Calculated properties

Ti$_{3}$Nb$_{2}$V$_{2}$N$_{7}$ (space group R3m, #160), +0.75% biaxial strain in the (0001) plane by r2SCAN => average volume per atom 9.7 A^3/atom
Cu$_{6}$MgOF$_{11}$ (space group P1, #1) by r²SCAN+U => average volume per atom 11.5 A^3/atom
ordered In$_{0.6}$Al$_{0.4}$As$_{0.2}$Sb$_{0.8}$ (space group R3m, #160) by optPBE-vdW => average volume per atom 32.9 A^3/atom
Rb2Sr2NpS6 (space group C2/m) by r²SCAN+rVV10 => average volume per atom 31.3 A^3/atom
Ti$_{5}$Pt$_{4}$Au (space group P4/mmm, #123) by r2SCAN => average volume per atom 15.7 A^3/atom
HfTiC (space group Pmn21) by r²SCAN+SOC => average volume per atom 14.7 A^3/atom
Mn$_{2}$Co$_{3}$Ga$_{3}$ (space group Fmmm, #69) by r2SCAN => average volume per atom 12.8 A^3/atom
Cr$_{6}$CN$_{2}$ (space group P$\bar{3}$1m, #162) by r2SCAN => average volume per atom 10.4 A^3/atom
LuTlS$_{2}$ (space group R$\bar{3}$m, #166) by PET-MAD-S 1.6 (machine-learned potential) => average volume per atom 25.0 A^3/atom
ordered K$_{0.5}$Na$_{0.5}$InBr$_{2}$ (space group P2/m, #10) by PET-OMAD-S (machine-learned potential) => average volume per atom 32.8 A^3/atom
Ta$_{6}$VMo (space group I4/mmm, #139) by r2SCAN => average volume per atom 17.3 A^3/atom
BaZn$_{2}$InSn (space group P4/nmm, #129) by r²SCAN+SOC => average volume per atom 25.3 A^3/atom